Computed values

Cu2ScGaO4 in P-3m1, nitrogen-on-oxygen substitution, site 2d at 1/3 2/3 0.42
functional: DD-RSH-CAM
remark: further charges may be stable
acceptor ionization energy (0/-): 1.79 eV
trap depth E_c − E_t (0/-): 1.48 eV

Sc3Os3Ge2Si in P-62m
functional: Meep, on r2SCAN
ER of the wire-grid polarizer (WGP) at 365 nm: 49.4 dB
transmission of the wire grid at 365 nm: 60 %